First-principles data

[PBE0] beta-Ga2O3 (space group C2/m), F on O's site next to a vacancy of O: transition level above valence band (+3/+1) = 2.62 eV
[DD-RSH-CAM] rock-salt CaO (space group Fm-3m), interstitial O: transition level above valence band (+1/0) = 0.99 eV, transition level below conduction band (+1/0) = 6.07 eV, transition level above valence band (0/-2) = 4.81 eV, transition level below conduction band (0/-2) = 2.25 eV
[DFT-HSE06] beta-Tl2TeO3, Pb replacing Tl, Wyckoff 4e, x = 0.0, y = 0.23, z = 0.39: transition level above valence band (+1/-1) = 2.87 eV, transition level below conduction band (+1/-1) = 0.22 eV
[r2SCAN with HSE06 band edges] CaB2C2 (space group I4/mcm), La replacing Ca: transition level above valence band (+1/0) = 0.97 eV, transition level below conduction band (+1/0) = 0.03 eV
[DFT-HSE06] LiGeBO4 (space group I-4), F replacing O (remark: further charges may be stable): transition level above valence band (+1/-1) = 4.80 eV, transition level below conduction band (+1/-1) = 1.99 eV
[r2SCAN with HSE06 band edges] ordered In0.125Ga0.875N (space group Cm), O replacing N, 2a site at (0.27, 0, 0.67) (remark: further charges may be stable): transition level above valence band (+1/0) = 2.67 eV, transition level below conduction band (+1/0) = 0.02 eV
[DFT-HSE06] Pd(IO3)2 (space group Pbca), Cl replacing O, Wyckoff site 8c, atomic coordinates 0.12, 0.68, 0.61: transition level above valence band (+1/0) = 1.63 eV, transition level below conduction band (+1/0) = 1.22 eV, transition level above valence band (0/-1) = 1.81 eV, transition level below conduction band (0/-1) = 1.04 eV
[DD-RSH-CAM] tetragonal Ba2MgSi2O7, Li replacing Mg (remark: further charges may be stable): transition level above valence band (0/-1) = 2.80 eV, transition level below conduction band (0/-1) = 5.74 eV
[DFT-HSE06] BaSiN2 (space group Cmce), N vacancy, 8f site at (0, 0.1, 0.42): transition level above valence band (+3/+2) = 0.26 eV, transition level below conduction band (+3/+2) = 3.86 eV, transition level above valence band (+2/+1) = 0.55 eV, transition level below conduction band (+2/+1) = 3.57 eV, transition level above valence band (+1/0) = 3.02 eV, transition level below conduction band (+1/0) = 1.10 eV
[r2SCAN with HSE06 band edges] La3MgAlS7 (space group P63), N replacing S, Wyck. 2b, frac. coords. 1/3 2/3 0.78 (remark: further charges may be stable): transition level above valence band (0/-1) = 0.41 eV, transition level below conduction band (0/-1) = 2.96 eV
[DFT-r2SCAN] wurtzite ZnO (space group P63mc), Li on Zn's site next to N on O's site (remark: the host may rearrange around Li_Zn–N_O(+4); the host may rearrange around Li_Zn–N_O(+2)): transition level above valence band (+4/+2) = -0.60 eV
[DFT-HSE06] MgNH (space group P6/m), Nd replacing Mg, crystallographic position 6j, x/a = 0.07, y/b = 0.43, z/c = 0 (remark: 4f levels left out): transition level above valence band (+1/0) = 3.39 eV, transition level below conduction band (+1/0) = 0.12 eV
[DFT-r2SCAN] zinc-blende GaAs (space group F-43m), O–Sn defect pair (O_As–Sn_Ga): transition level above valence band (+2/0) = 0.01 eV
[DFT-HSE06] RuPS (space group P21/c), H interstitial: transition level above valence band (+1/0) = 0.87 eV, transition level below conduction band (+1/0) = 0.36 eV, transition level above valence band (0/-1) = 1.04 eV, transition level below conduction band (0/-1) = 0.20 eV
[DFT-HSE06] LuBiO3 (space group C2/c), interstitial O: transition level above valence band (+2/0) = 0.85 eV, transition level below conduction band (+2/0) = 3.25 eV, transition level above valence band (0/-2) = 1.92 eV, transition level below conduction band (0/-2) = 2.18 eV
[DD-RSH-CAM] Sr4Nb2O9 (space group P63/m), H interstitial: transition level above valence band (+1/-1) = 5.01 eV, transition level below conduction band (+1/-1) = 2.12 eV